[r2SCAN+rVV10] C4H12N6NiS2 [P2_1/c]: formation energy per atom = -0.1 eV atom⁻¹
[r2SCAN+rVV10] Ba2ScZrSe6 [Fm-3m]: formation energy per atom = -1.9 eV atom⁻¹
[r²SCAN] YRhGe2 [R-3m]: formation energy per atom = -0.8 eV atom⁻¹
[r²SCAN] Cs2LuScS4 [R-3m]: formation energy per atom = -2.1 eV atom⁻¹
[GGA-PBEsol] In7AsSb6 [I-4m2]: formation energy per atom = -0.1 eV atom⁻¹
[r²SCAN] CaLa3S4 [Cmmm]: formation energy per atom = -2.4 eV atom⁻¹
[r²SCAN] silver gallium oxide (AgGaO2) [P3m1]: formation energy per atom = -1.4 eV atom⁻¹
[HSEsol] magnesium tetraboride (MgB4) [Pnma]: formation energy per atom = -0.2 eV atom⁻¹ [experiment: formation enthalpy -105.1 kJ/mol (298 K)]
[r²SCAN] Ti3Sb [Pmmn]: formation energy per atom = -0.4 eV atom⁻¹
[BLYP] ZrNb2VN4 [Imm2] (remark: doubtful: it includes the strain energy of another functional's geometry): formation energy per atom = -1.3 eV atom⁻¹
[MACE-MPA-0 (machine-learned potential)] VMo5Ge2 [P-4m2]: formation energy per atom = -0.2 eV atom⁻¹
[r2SCAN+U+rVV10] RbNaCoI4 [P2_1/m]: formation energy per atom = -1.0 eV atom⁻¹
[r²SCAN] Ga2C [P63/mmc]: formation energy per atom = 0.4 eV atom⁻¹
[r²SCAN] La6Sc2SO [Fm-3m]: formation energy per atom = -1.0 eV atom⁻¹
[MS2] Ti6In2P [P-62m] (remark: doubtful: it includes the strain energy of another functional's geometry): formation energy per atom = -0.5 eV atom⁻¹
[r2SCAN+rVV10] KHg2RuCl8 [P-1]: formation energy per atom = -1.1 eV atom⁻¹
[r2SCAN+U] Rb3Li2VF8 [P-3m1]: formation energy per atom = -3.1 eV atom⁻¹
[HSE] LaWN3 [P21/m] (remark: doubtful: it includes the strain energy of another functional's geometry): formation energy per atom = -1.0 eV atom⁻¹
[r2SCAN+rVV10] rhenium sulfide selenide (ReSeS) [F-43m]: formation energy per atom = -0.4 eV atom⁻¹
[MACE-MPA-0 (machine-learned potential)] RbLiZnO2 [C2/m]: formation energy per atom = -1.6 eV atom⁻¹
[r²SCAN] Li2Zr2Ir2SnGe [P-4m2]: formation energy per atom = -0.8 eV atom⁻¹
[r²SCAN] Rh2TiGe [I4/mmm]: formation energy per atom = -0.8 eV atom⁻¹
[r2SCAN+rVV10] RaGdCuTe3 [Cmcm]: formation energy per atom = -1.4 eV atom⁻¹
[r²SCAN] Y2GeWO8 [I-4]: formation energy per atom = -3.0 eV atom⁻¹